We ran HSE on the point defect F_N in a-Al3NO3 (mean over sites) (remark: this method failed its lab check in oxides; a learned potential made the glass) and found that its transition level ε(1+/2+) measured from the VBM is 3.83 eV, its transition level ε(1+/2+) measured down from the CBM is 0.74 eV, its transition level ε(0/1+) measured from the VBM is 2.86 eV, its transition level ε(0/1+) measured down from the CBM is 1.71 eV, its transition level ε(0/2+) measured from the VBM is 3.35 eV and its transition level ε(0/2+) measured down from the CBM is 1.22 eV.
We ran r²SCAN on the (01-15) surface of Sc4S in R-3m (ending in Sc over Sc2S) and found that its average surface stress (fxx + fyy)/2 (positive in tension) is 0.7 N/m.
When the point defect Ba_Cs in monoclinic CsCdAsSe3 in P21/c is calculated with r2SCAN+rVV10 with HSE06 band edges, the zero-phonon transition energy for electron capture by the q = 0 defect is 1.50 eV, the lattice relaxation energy for electron capture by the 0 charge state is 0.76 eV, the average vibrational quantum for electron capture by a centre of charge 0 is 17 meV, the lower bound on the Huang–Rhys factor S for electron capture in charge state 0 is 44.0, the classical barrier for electron capture by multiphonon emission at a center of charge 0 is 0.19 eV and the PL peak position for radiative electron capture by the 0 charge state is 0.75 eV.
We ran r2SCAN+rVV10 on triclinic VSbF8 in P1 and found that its E_f is -2.79 eV/atom.
We ran r2SCAN+rVV10 on cubic GaN (100) covered by cubic Sc2O3 (100) and found that its work of separation is 2.89 J/m2, its smallest cross-interface atomic separation is 1.81 Å and its dipole-induced potential shift at the interface is -0.989 eV.
When cubic FeBe4Al in F-43m is calculated with GGA-PBEsol, the cell volume per atom is 8.8 A^3/atom.
We ran r²SCAN on orthorhombic La3Ru2Zn9 in Immm and found that its real part of the relative permittivity at 633 nm is -10 and its ε2 at 633 nm is 21.
We ran r²SCAN on CdZn2S3 in Cc and found that its calculated band gap is 2.18 eV.
We ran r2SCAN with spin–orbit coupling on orthorhombic K2ZnH4 in Pnma and found that its r²SCAN energy gap with spin-orbit interaction is 4.65 eV.
When orthorhombic Rb2Zn3SiP4 in C222 is calculated with r2SCAN+rVV10, the density ρ is 3.91 g/cm3, the formation energy with respect to competing phases is 14 meV/atom and the atomization energy per atom is 3.05 eV/atom.
When Ba2Sr3Al5Ge in P-6m2 is calculated with r²SCAN, the L* is 78, the CIELAB a* is -3, the CIELAB b* (+ yellow, − blue) is 6 and the C* (CIELAB color) is 6.
We ran r²SCAN on MgAu3Zn4 in Immm and found that its 400–700 nm absorption cross section per volume of a sphere in water in the small-particle limit is 12 μm²/μm³ and its 700–1350 nm absorption cross section per volume of a sphere in water in the small-particle limit is 1.9 μm²/μm³.